{"formula": "Pb2K2O3", "sg": "I213", "xc": "r2SCAN+rVV10", "bulk modulus [GPa]": 28}